crystal & space group & system & method & remark & result \\
\hline
Pb3Zr2TiO9 & Cm & electrons & r2SCAN + SOC & - & S (300 K, doping 1e+18 cm⁻³) -422 uV/K; S (300 K, doping 1e+19 cm⁻³) -240 uV/K; S (300 K, doping 1e+20 cm⁻³) -149 uV/K; S (300 K, doping 1e+21 cm⁻³) -82 uV/K \\
Zn2MgF6 & P4_2/mnm, tetragonal & free carriers (electrons) & r2SCAN + SOC & - & S (300 K, doping 1e+18 cm⁻³) -403 uV/K; S (300 K, doping 1e+19 cm⁻³) -213 uV/K; S (300 K, doping 1e+20 cm⁻³) -68 uV/K \\
TiRhBi & F-43m & electrons & r2SCAN + SOC & The undoped crystal's own electrons and holes change the coefficient by 10 μV/K or more up to 10¹⁸ per cm³ at 600 K and up to 10¹⁹ at 900 K, and the second set's often at heavier doping and lower temperature too. Those values, of which some even have their sign reversed, hang on the gap, and on giving electrons and holes the same relaxation time & S (300 K, doping 1e+18 cm⁻³) -650 uV/K; S (300 K, doping 1e+19 cm⁻³) -454 uV/K; S (300 K, doping 1e+20 cm⁻³) -276 uV/K; S (300 K, doping 1e+21 cm⁻³) -159 uV/K \\
AlB2-type ZrB2 & - & free carriers (electrons) & HSE06 + SOC & - & S (300 K, doping 1e+18 cm⁻³) -10 uV/K; S (300 K, doping 1e+19 cm⁻³) -10 uV/K; S (300 K, doping 1e+20 cm⁻³) -10 uV/K; S (300 K, doping 1e+21 cm⁻³) -8 uV/K \\
Sr2MgWN4 & Pmmn & holes & HSE06 + SOC & - & S (300 K, doping 1e+18 cm⁻³) 618 uV/K; S (300 K, doping 1e+19 cm⁻³) 423 uV/K; S (300 K, doping 1e+20 cm⁻³) 246 uV/K; S (300 K, doping 1e+21 cm⁻³) 112 uV/K \\
Rh2ThB2C & I4/mmm, tetragonal & free carriers (electrons) & r2SCAN + SOC & The undoped crystal's own electrons and holes change the coefficient by 10 μV/K or more up to 10²¹ per cm³ at 300 K, up to 10²¹ at 600 K and up to 10²¹ at 900 K, and the second set's often at heavier doping and lower temperature too. Those values, of which some even have their sign reversed, hang on the overlap, and on giving electrons and holes the same relaxation time. r2SCAN can close a real gap & S (300 K, doping 1e+18 cm⁻³) 1 uV/K; S (300 K, doping 1e+19 cm⁻³) 1 uV/K; S (300 K, doping 1e+20 cm⁻³) 1 uV/K; S (300 K, doping 1e+21 cm⁻³) -3 uV/K \\
InCa2N & Cmcm, orthorhombic & positive charge carriers (holes) & HSE06 + SOC & - & S (300 K, doping 1e+18 cm⁻³) 16 uV/K; S (300 K, doping 1e+19 cm⁻³) 16 uV/K; S (300 K, doping 1e+20 cm⁻³) 15 uV/K; S (300 K, doping 1e+21 cm⁻³) 9 uV/K \\
In2Te2S & Imm2 & electrons & HSE06 + SOC & - & S (300 K, doping 1e+18 cm⁻³) -263 uV/K; S (300 K, doping 1e+19 cm⁻³) -100 uV/K; S (300 K, doping 1e+20 cm⁻³) -79 uV/K \\
cubic ThP2O7 & - & free carriers (electrons) & r2SCAN + SOC & The electrons are so heavy that they may hop rather than move in bands, which the calculation assumes & S (300 K, doping 1e+18 cm⁻³) -812 uV/K; S (300 K, doping 1e+19 cm⁻³) -614 uV/K; S (300 K, doping 1e+20 cm⁻³) -415 uV/K; S (300 K, doping 1e+21 cm⁻³) -210 uV/K \\
Nb2MgO6 & C2/m, monoclinic & free carriers (electrons) & HSE06 + SOC & - & S (300 K, doping 1e+18 cm⁻³) -738 uV/K; S (300 K, doping 1e+19 cm⁻³) -540 uV/K; S (300 K, doping 1e+20 cm⁻³) -344 uV/K; S (300 K, doping 1e+21 cm⁻³) -160 uV/K \\
Sn9TiO20 & C2/m, monoclinic & positive charge carriers (holes) & HSE06 + SOC & - & S (300 K, doping 1e+18 cm⁻³) 546 uV/K; S (300 K, doping 1e+19 cm⁻³) 349 uV/K; S (300 K, doping 1e+20 cm⁻³) 166 uV/K; S (300 K, doping 1e+21 cm⁻³) 45 uV/K \\
InMgF3 & C2/m, monoclinic & positive charge carriers (holes) & r2SCAN + SOC & - & S (300 K, doping 1e+18 cm⁻³) 661 uV/K; S (300 K, doping 1e+19 cm⁻³) 464 uV/K; S (300 K, doping 1e+20 cm⁻³) 269 uV/K; S (300 K, doping 1e+21 cm⁻³) 97 uV/K \\